Computed values

When Na3NpO4(OH)2·2H2O (No. 14) is calculated with r2SCAN, the principal EFG component V_zz at the Np site is -70.5 ×10²¹ V/m² and the (V_xx − V_yy)/V_zz at the Np site is 0.34.
We ran r²SCAN+U on CsMgCrF6 (No. 149) and found that its principal EFG component V_zz at the F site is 7.21 ×10²¹ V/m² and its (V_xx − V_yy)/V_zz at the F site is 0.45.
We ran r²SCAN+rVV10 on TiSe5 (No. 63) and found that its principal EFG component V_zz at the Ti site is -2.27 ×10²¹ V/m², its (V_xx − V_yy)/V_zz at the Ti site is 0.35, its modulus of the titanium nuclear quadrupole coupling e²Qq/h is 13.6 MHz and its frequency of the uppermost Ti NQR line is 2.87 MHz.
We ran r2SCAN on ZrNbSi (No. 139) and found that its principal EFG component V_zz at the Zr site is -5.16 ×10²¹ V/m², its (V_xx − V_yy)/V_zz at the Zr site is 0.00, its modulus of the zirconium nuclear quadrupole coupling e²Qq/h is 22.0 MHz, its frequency of the uppermost Zr NQR line is 6.59 MHz, its principal EFG component V_zz at the Nb site is -3.76 ×10²¹ V/m² and its (V_xx − V_yy)/V_zz at the Nb site is 0.39.
When WNiRhIr (No. 119) is calculated with r2SCAN, the principal EFG component V_zz at the W site is -6.31 ×10²¹ V/m², the (V_xx − V_yy)/V_zz at the W site is 0.00, the principal EFG component V_zz at the Ni site is -1.90 ×10²¹ V/m², the (V_xx − V_yy)/V_zz at the Ni site is 0.00, the modulus of the nickel nuclear quadrupole coupling e²Qq/h is 7.43 MHz and the frequency of the uppermost Ni NQR line is 3.72 MHz.
When Sc2InGe2 (No. 127) is calculated with r2SCAN, the principal EFG component V_zz at the Sc site is 2.31 ×10²¹ V/m², the (V_xx − V_yy)/V_zz at the Sc site is 0.06, the modulus of the scandium nuclear quadrupole coupling e²Qq/h is 12.3 MHz, the frequency of the uppermost Sc NQR line is 2.63 MHz, the principal EFG component V_zz at the In site is -5.11 ×10²¹ V/m² and the (V_xx − V_yy)/V_zz at the In site is 0.00.
We ran r²SCAN+rVV10 on CsAuPuSe3 (No. 63) and found that its principal EFG component V_zz at the Cs site is 6.04 ×10²¹ V/m², its (V_xx − V_yy)/V_zz at the Cs site is 0.50, its modulus of the cesium nuclear quadrupole coupling e²Qq/h is 0.501 MHz and its frequency of the uppermost Cs NQR line is 0.105 MHz.
When Rb3Sc(OH)6 (No. 167) is calculated with r2SCAN, the principal EFG component V_zz at the H site is 4.66 ×10²¹ V/m², the (V_xx − V_yy)/V_zz at the H site is 0.01, the modulus of the hydrogen nuclear quadrupole coupling e²Qq/h is 0.322 MHz and the frequency of the uppermost H NQR line is 0.242 MHz.